First-principles data

formula; space group; theory; result
LiBeBO₃; Cc; DFT-r2SCAN; conventional cell volume (24 atoms) 189.1 Å³
SiSe; C2/m; DFT-r2SCAN; "conventional cell volume 220.7 Å³; number of atoms in the cell 8"
Rb₃Ta₂AsS₁₁; Cc; r2SCAN+rVV10; "unit cell volume (Z = 4) 1756 Å³; volume per atom 25.83 Å³"
Zr₄PdAu; P4/mmm; rMS-RPBEl; "volume of the unit cell 123.4 Å³; number of atoms in the cell 6"
RuFeCoGa; P-42m; MACE-MPA-0 (machine-learned potential); cell volume V (Z = 4) 205.3 Å³
Al₂SbAs; P4/mmm; TM; volume of the conventional unit cell (4 atoms) 81.57 Å³
CoIn₃; P4₂/mnm; revTPSS; unit cell volume (16 atoms) 317.4 Å³
Pb2SSe; P4/mmm; DFT-PBEsol; "cell volume 108.4 Å³; number of formula units Z 1"